DFT results

r²SCAN run on Ho3ScO6 in R-3, (21-34) surface (remark: 4f levels left out) finished: surface electron affinity χ from a semilocal functional = 0.57 eV, E_vac − E_VBM (semilocal DFT) = 5.64 eV
r²SCAN+rVV10 run on chalcopyrite CdSiAs2 in I-42d, (110) surface finished: surface electron affinity χ from a semilocal functional = 3.99 eV, E_vac − E_VBM (semilocal DFT) = 5.14 eV; vs experiment: CdSiAs2 (chalcopyrite, I-42d): surface electron affinity = 3.85 eV